According to r2SCAN and r2SCAN+rVV10, Se2F (P1) has a refractive index for light polarized at θ = 69° from z and φ = −94° from x of 1.988, a refractive index for light polarized at θ = 77° from z and φ = 1° from x of 2.478 and a refractive index for light polarized at θ = 26° from z and φ = 121° from x of 3.409.
At the r2SCAN and r2SCAN+rVV10 level, GaAl4Sb5 (Imm2) shows a refractive index for light polarized along the a axis of 3.315, a n_b of 3.298 and a refractive index n_c (E ∥ c) of 3.303.
According to r2SCAN and r2SCAN+rVV10, In1 S2 Y1 (R3m, No. 160) has a n_o of 2.764 and a refractive index n_c (E ∥ c) of 2.942.